{"compound": "fluorite-type AuIn2", "method": "PBE+D3", "volume of the conventional unit cell (Z = 4) [Å³]": 285.6}
{"compound": "HfNbZn2", "space_group": "Fm-3m", "method": "PET-OMAD-S (machine-learned potential)", "volume of the conventional unit cell (Z = 4) [Å³]": 263.2}
{"compound": "TiCoGe", "space_group": "P-62m", "method": "rVV10", "volume of the conventional unit cell [Å³]": 126.6, "number of formula units Z": 3}
{"compound": "zinc-blende BeSe", "space_group": "F-43m", "method": "r2SCAN meta-GGA", "volume of the conventional unit cell [Å³]": 138.0, "number of atoms in the cell": 8}
{"compound": "LiNCO", "space_group": "R-3", "method": "HSE06 hybrid DFT", "volume of the conventional unit cell (hexagonal axes) [Å³]": 962.6, "number of atoms in the cell": 72, "volume per atom [Å³]": 13.37}
{"compound": "hexagonal Li3P", "space_group": "P63/mmc", "method": "DFT (PBEsol)", "volume of the conventional unit cell (8 atoms) [Å³]": 114.7}
{"compound": "Sn2MoO6", "space_group": "P4_2/mnm", "method": "r2SCAN meta-GGA", "volume of the conventional unit cell [Å³]": 214.6, "number of formula units Z": 2, "volume per atom [Å³]": 11.92}
{"compound": "PbZn5Se3Te3", "space_group": "P3m1", "method": "PBE+U", "volume of the conventional unit cell [Å³]": 337.4, "number of formula units Z": 1}
{"compound": "2H-CuAlO2", "space_group": "P6_3/mmc", "method": "PBE+D3", "volume of the conventional unit cell [Å³]": 80.47, "number of formula units Z": 2}
{"compound": "CoNb3Te6", "space_group": "P6_322", "method": "r2SCAN meta-GGA", "volume of the conventional unit cell (Z = 2) [Å³]": 491.6}
{"compound": "ThSnF8", "space_group": "Pm", "method": "r2SCAN+rVV10", "volume of the conventional unit cell [Å³]": 312.0, "number of formula units Z": 2}
{"compound": "ZnTe", "space_group": "P6_422", "method": "r2SCAN+rVV10", "volume of the conventional unit cell [Å³]": 152.9, "number of formula units Z": 3}
{"compound": "HfSnSe2Te2", "space_group": "Pm", "method": "PBE+D3(BJ)", "volume of the conventional unit cell [Å³]": 170.4, "number of atoms in the cell": 6}
{"compound": "La8Sb4AsS3", "space_group": "C2/m", "method": "r2SCAN meta-GGA", "volume of the conventional unit cell [Å³]": 992.3, "number of atoms in the cell": 32, "volume per atom [Å³]": 31.01}
{"compound": "scheelite CaWO4", "method": "PET-OMat-S (machine-learned potential)", "volume of the conventional unit cell (24 atoms) [Å³]": 325.7}
{"compound": "ScNb4B6P2", "space_group": "P-6m2", "method": "r2SCAN meta-GGA", "volume of the conventional unit cell [Å³]": 147.3, "number of atoms in the cell": 13, "volume per atom [Å³]": 11.33}